{"compound": "CsLiCoSe2", "space_group": "I-4m2", "method": "HSE06", "computed band gap [eV]": 2.77}
{"compound": "La₂PtO₂", "space_group": "I4/mmm, #139", "method": "r2SCAN shifted to the HSE06 gap", "refractive index at 589 nm (across c)": 2.06, "refractive index at 589 nm (along c)": 3.29}